| crystal | method | unit cell volume [Å³] | number of formula units Z |
|---|---|---|---|
| 2H-WTe2 | rev-vdW-DF2 | 154.0 | 2 |